Crystal, Symmetry, System, Functional, Result
Cs2Cd6As5, Imm2, -, r2SCAN, ratio of the middle to the lowest plasma frequency 3.5
Ca3CoAlO6, R-3c, element: Ca, "a learned potential, harmonic, on a structure that the potential relaxed and DFT didn't", "lowest optical phonon at Γ (negative if imaginary) by a learned potential 183 cm⁻¹; highest phonon at Γ without the LO shift by a learned potential 701 cm⁻¹; lowest phonon among the waves that double the cell (negative if imaginary) by a learned potential 111 cm⁻¹; most imaginary phonon (negative, or 0 if there is none) by a learned potential 0 cm⁻¹; top of the phonon spectrum by a learned potential 728 cm⁻¹; mean phonon frequency by a learned potential 378 cm⁻¹"